Calculated properties

[r²SCAN+rVV10] a-Sn0.63Zn0.26In0.11O1.685 (remark: a learned potential made the glass): glass-limit thermal conductivity at 300 K from Cahill's formula = 0.96 W m⁻¹ K⁻¹, high-temperature minimum thermal conductivity (Cahill model) = 1.1 W m⁻¹ K⁻¹, longitudinal speed of sound = 5.19 km/s, transverse speed of sound = 2.64 km/s
[r²SCAN+rVV10] Sr3Se2S in P-3m1: energy spacing of the two uppermost valence bands = 0.00 eV
[r2SCAN meta-GGA] ZrMnSi in Pnma: F_vib(50 K) = 43 meV atom⁻¹, F_vib(100 K) = 42 meV atom⁻¹, F_vib(200 K) = 30 meV atom⁻¹, F_vib(298 K) = 8 meV atom⁻¹, F_vib(600 K) = -99 meV atom⁻¹, F_vib(1000 K) = -299 meV atom⁻¹
[r²SCAN+rVV10] Ba2CaIn2As4 in C2/m: m_h* along c = 0.27 mₑ, hole effective mass perpendicular to the bc plane = 3.1 mₑ, effective hole mass parallel to b = 3.1 mₑ
[HSE06 + SOC] Sr3GeO in Imma, hole transport: peak relaxation-time-normalized power factor at 300 K with S at least 100 μV K⁻¹ in absolute value = 4.2 ×10¹⁰ W/(m K² s)
[r2SCAN meta-GGA] ordered Sr3.5Ca0.5PtO6 in R32, temperature: 600 K: frequency below which phonons contribute 50% of κ_L = 58 cm^-1, frequency below which phonons contribute 90% of κ_L = 137 cm^-1
[CAM-B3LYP] Bi2SrO6 in P-31m, r²SCAN-relaxed geometry: calculated smallest direct gap = 5.73 eV
[r²SCANh] Gd4GaSbS9 in Aea2: calculated E_gap = 3.1 eV; vs experimental value: band gap = 2.41 eV (orthorhombic)
[r²SCAN+rVV10] ordered Ba0.5Sr0.25Ca0.25S in P2/m, temperature: 600 K: lattice contribution to the thermal conductivity along a within one grain of size 100 nm = 1.5 W m⁻¹ K⁻¹, b-axis κ_ph within one 100 nm crystallite = 1.7 W m⁻¹ K⁻¹, intragranular κ_lat along the c axis (grain size 100 nm) = 1.4 W m⁻¹ K⁻¹
[r2SCAN meta-GGA] Ga2Cu2Sr in I4/mmm: strontium 4d density of states at the Fermi energy per eV per strontium atom = 0.55, copper 3d density of states at the Fermi energy per eV per copper atom = 0.11, gallium 4s density of states at the Fermi energy per eV per gallium atom = 0.054, gallium 4p density of states at the Fermi energy per eV per gallium atom = 0.51
[r2SCAN meta-GGA] ScY in C2/m: average volume of yttrium atoms by Bader partitioning = 26.6 Å3, average volume of scandium atoms by Bader partitioning = 28.6 Å3
[r2SCAN meta-GGA] Mn2YBC in Cm: shear elastic modulus = 104 GPa, Young's modulus = 249 GPa, ν = 0.20, D_calc = 5.99 g/cm³, modulus of hydrostatic compression = 137 GPa, elastic anisotropy index Aᵁ = 0.31
[r2SCAN meta-GGA] Pt3Pd2Mo in Cmmm: colour parameter L* = 87, CIE 1976 a* coordinate = 1, yellowness (b*) = 1, CIE 1976 a,b chroma = 1
[r²SCAN with HSE06 band edges] Ga4Y2Sr6O15 in C2, O monovacancy, 4c site (0.07, 0.64, 0.69) (remark: further charges may be stable; From another starting structure this defect rearranged the whole cell, so a lower form exists, its energies are upper limits, and its levels may be wrong): number of unpaired electrons in the +2 charge state = 0.00, number of unpaired electrons in the +1 charge state = 1, number of unpaired electrons in the 0 charge state = 0.00
[r2SCAN meta-GGA] Al2CaF8 in P2_1/m: net spin moment = 0.0 μ_B/atom
[GW (G0W0 from r²SCAN)] AgAu2PSe4 in I222, at 1.5 GPa: calculated E_gap = 1.7 eV
[r²SCAN+rVV10 with HSE06 band edges] orthorhombic BaZnF4(010)/cubic ZnGa2O4(110) heterojunction: hole barrier from the film into the substrate = -1.63 eV, electron barrier from the substrate into the film = 1.12 eV
[HSE06 + SOC] Ca3Ga3TaSi2O14 in P321, holes (remark: The holes are so heavy that they may hop rather than move in bands, which the calculation assumes): 600 K Seebeck coefficient when doped to 1e+18 carriers per cubic centimeter = 852 μV/K, 600 K Seebeck coefficient when doped to 1e+19 carriers per cubic centimeter = 654 μV/K, 600 K Seebeck coefficient when doped to 1e+20 carriers per cubic centimeter = 456 μV/K, 600 K Seebeck coefficient when doped to 1e+21 carriers per cubic centimeter = 256 μV/K
[r²SCAN with HSE06 band edges] La6WO12 in R-3, La on W's site (remark: further charges may be stable): ZPL position for electron capture by a center of charge -2 = 3.48 eV, reorganization energy for electron capture by the q = -2 defect = 0.80 eV, mean energy of the phonons coupled to electron capture by a center of charge -2 = 50 meV, S (Huang–Rhys, lower bound) for e⁻ capture at q = -2 = 16.1, classical electron capture barrier for charge state -2 = 2.24 eV, emission maximum assuming radiative electron capture by a center of charge -2 = 2.68 eV
[r²SCAN+rVV10] cubic Ag3PO4(110)/tetragonal InGaAs2(100) [zincblende (110)] interface: work of separation = 1.13 J/m², minimum interfacial distance = 1.92 Å, interface dipole (ID) = 0.38 eV
[r2SCAN meta-GGA] (001) CaBa2O2F2 surface in I4/mmm, F termination above Ba: surface energy per unit area = 0.5 J/m²
[r²SCAN+rVV10] TbLa2Tl3S6 in C2/m: effective mass of holes along c* = 0.26 mₑ, hole effective mass along a = 0.60 mₑ, effective hole mass parallel to b = 0.60 mₑ
[r²SCAN+rVV10] PbCsAsSe3 in P2_13: E_f = -0.7 eV/atom
[HSE06 hybrid DFT] V3AuAg2S6 in P-62m: calculated E_gap = 0.1 eV